Simulation summary

[r2SCAN shifted to the HSE06 gap] FrBrF₂ (#166): absorption threshold for vertical transitions at α = 1 μm⁻¹ = 6.77 eV, computed excess of the optical onset over the energy gap = 1.90 eV, absorption threshold for vertical transitions at α = 10 μm⁻¹ = 7.04 eV, absorption coefficient at 589 nm from direct transitions = 0.00 per μm, maximum theoretical PV efficiency for a 0.5-micrometer-thick absorber (direct absorption only) = 0.0 %
[r2SCAN shifted to the HSE06 gap] Na₅LiCl₆ (#12): absorption threshold for vertical transitions at α = 1 μm⁻¹ = 6.68 eV, computed excess of the optical onset over the energy gap = 0.01 eV, absorption threshold for vertical transitions at α = 10 μm⁻¹ = 7.29 eV, absorption coefficient at 589 nm from direct transitions = 0.00 per μm, maximum theoretical PV efficiency for a 0.5-micrometer-thick absorber (direct absorption only) = 0.0 %